At the DFT-r2SCAN level, Zr7In3N2 [Cmmm] shows a net magnetic moment of 0.00 μB/formula unit.

According to DFT-r2SCAN, YMnNi₄ [F-43m] has a net magnetic moment of 5.60 μB/formula unit.

At the DFT-r2SCAN level, hexagonal GaNb$_3$C$_2$ [P6$_3$/mmc] shows a net magnetic moment of 0.00 μB/formula unit.

At the DFT-r2SCAN level, cubic Hf$_3$CSb [Pm$\bar{3}$m] shows a net magnetic moment of 0.00 μB/formula unit.

At the DFT-r2SCAN level, cubic NaCs$_2$Ge$_3$As [P2$_1$3] shows a net magnetic moment of 0.00 μB/formula unit.

According to DFT-r2SCAN, perovskite CaCsF$_3$ has a net magnetic moment of 0.00 μB/formula unit.

At the r2SCAN+rVV10 level, orthorhombic ZnCd$_2$As$_6$ [F222] shows a net magnetic moment of 0.00 μB/formula unit.

According to r2SCAN+U, monoclinic VNbO$_4$ [C2/m] has a net magnetic moment of 0.00 μB/formula unit.

According to MS2, Cd2Re2O7 [Fd-3m] (remark: in its own antiferromagnetic order) has a net magnetic moment of 0.00 μB/formula unit.

According to DFT-r2SCAN, Nd8PaO4(AsO4)7 [P1] (remark: 4f moments left out) has a net magnetic moment of 0.00 μB/formula unit.

According to DFT-r2SCAN, rhombohedral Zn$_{11}$Au$_6$Ca$_2$ [R$\bar{3}$m] has a net magnetic moment of 0.00 μB/formula unit.

At the DFT-r2SCAN level, Be5As2Se2 [P-4m2] shows a net magnetic moment of 0.00 μB/formula unit.

At the DFT-PBE level, cubic CoMo$_2$ [Fm$\bar{3}$m] (remark: not the ground state; doubtful) shows a net magnetic moment of 0.31 μB/formula unit.

According to AM05, CoNiH₂ [P4/mmm] (remark: other calculations of this phase find no net moment) has a net magnetic moment of 1.28 μB/formula unit.

According to HISS, tetragonal Au$_2$USi$_2$ [I4/mmm] has a net magnetic moment of 0.00 μB/formula unit.

According to vdW-DF3-opt2, Heusler Mn2VGa [Fm-3m] has a net magnetic moment of 1.95 μB/formula unit.

At the DFT (LDA) level, tetragonal PrOCl [P4/nmm] (remark: other calculations of this phase find no net moment) shows a net magnetic moment of 2.00 μB/formula unit.

According to r2SCAN+rVV10, orthorhombic InAsS$_3$ [Cmc2$_1$] has a net magnetic moment of 0.00 μB/formula unit.

At the r2SCAN+rVV10 level, rhombohedral Pt$_2$CsTe$_3$ [R$\bar{3}$m] shows a net magnetic moment of 0.00 μB/formula unit.

According to rev-vdW-DF2, rhombohedral Hf$_2$CCl$_2$ [R$\bar{3}$m] has a net magnetic moment of 0.00 μB/formula unit.

At the r2SCAN+U level, RbTiF₅ [P2₁] shows a net magnetic moment of 0.00 μB/formula unit.

At the r2SCAN+U level, Ni1 O4 P1 [No. 14] shows a net magnetic moment of 0.00 μB/formula unit.

At the r2SCAN+D3 level, monoclinic Hg$_5$KBr$_{11}$ [C2/m] shows a net magnetic moment of 0.00 μB/formula unit.

At the r2SCAN+rVV10 level, tetragonal In$_3$AuBa [I4mm] shows a net magnetic moment of 0.00 μB/formula unit.